Calculated properties

crystal & symmetry & method & result \\
\hline
Nb$_{2}$PdAu & P4/mmm, tetragonal & r²SCAN & interband ε2 (0.5 eV) 68; interband ε2 (0.75 eV) 43; interband ε2 (1 eV) 39; interband ε2 (1.25 eV) 35; interband ε2 (1.5 eV) 30; interband ε2 (2 eV) 17 \\
Ni$_{3}$Cu$_{2}$ & R$\bar{3}$m, rhombohedral & r²SCAN & interband ε2 (3 eV) 9.6; interband ε2 (5 eV) 3.9 \\
In$_{12}$GaBi$_{3}$ & P4/mmm, tetragonal & r²SCAN & interband ε2 (0.5 eV) 201; interband ε2 (0.75 eV) 115; interband ε2 (1 eV) 68; interband ε2 (1.25 eV) 48; interband ε2 (1.5 eV) 34; interband ε2 (2 eV) 20 \\
SrScGa$_{2}$Al$_{2}$ & P$\bar{3}$m1, trigonal & r²SCAN & interband ε2 (3 eV) 13; interband ε2 (5 eV) 5.9 \\
Y$_{3}$In$_{2}$Al$_{4}$ & C2/m, monoclinic & r²SCAN & interband ε2 (3 eV) 17; interband ε2 (5 eV) 6.7 \\
SrInGa & Imm2, orthorhombic & r²SCAN & interband ε2 (0.5 eV) 31; interband ε2 (0.75 eV) 27; interband ε2 (1 eV) 28; interband ε2 (1.25 eV) 29; interband ε2 (1.5 eV) 28; interband ε2 (2 eV) 29 \\
RbAu$_{4}$In$_{6}$ & P$\bar{6}$m2, hexagonal & r²SCAN & interband ε2 (3 eV) 8.4; interband ε2 (5 eV) 3.0 \\
CaPdSi & P213 & r²SCAN & interband ε2 (3 eV) 9.3; interband ε2 (5 eV) 4.9 \\
Y3AuIn2 & P4/mmm & r²SCAN & interband ε2 (3 eV) 11; interband ε2 (5 eV) 6.7 \\
La$_{8}$Ir$_{3}$Au$_{3}$N & R$\bar{3}$m, rhombohedral & r²SCAN & interband ε2 (0.5 eV) 66; interband ε2 (0.75 eV) 42; interband ε2 (1 eV) 29; interband ε2 (1.25 eV) 23; interband ε2 (1.5 eV) 16; interband ε2 (2 eV) 8.0 \\
CrHfN2 & R-3m & r²SCAN & interband ε2 (0.5 eV) 25; interband ε2 (0.75 eV) 8.9; interband ε2 (1 eV) 3.5; interband ε2 (1.25 eV) 2.7; interband ε2 (1.5 eV) 2.4; interband ε2 (2 eV) 4.2 \\
ZrNiPdAl5 & I4mm & r²SCAN & interband ε2 (0.5 eV) 27; interband ε2 (0.75 eV) 27; interband ε2 (1 eV) 31; interband ε2 (1.25 eV) 31; interband ε2 (1.5 eV) 27; interband ε2 (2 eV) 24 \\
Ba2Mg12Ag5 & R-3m & r²SCAN & interband ε2 (0.5 eV) 131; interband ε2 (0.75 eV) 92; interband ε2 (1 eV) 43; interband ε2 (1.25 eV) 27; interband ε2 (1.5 eV) 18; interband ε2 (2 eV) 16 \\
BaCu3In2 & Cmcm & r²SCAN & interband ε2 (0.5 eV) 69; interband ε2 (0.75 eV) 57; interband ε2 (1 eV) 44; interband ε2 (1.25 eV) 32; interband ε2 (1.5 eV) 24; interband ε2 (2 eV) 17 \\
Ca$_{3}$Ge$_{3}$Si & C2/m, monoclinic & r²SCAN & interband ε2 (3 eV) 17; interband ε2 (5 eV) 7.4 \\
BaNiSb$_{2}$ & Fmm2, orthorhombic & r2SCAN+rVV10 & interband ε2 (3 eV) 6.1; interband ε2 (5 eV) 8.4 \\